First-principles data

Crystal; Space group; Theory; Result
SrWF5; C2/c; r2SCAN+U; calculated bandgap energy 3.4 eV
Sr₂Mg₂HfScPd₄; C222, no. 21; PET-OMat-S (machine-learned potential); lowest optical-branch frequency at the BZ center (negative for an imaginary mode) 72.16 1/cm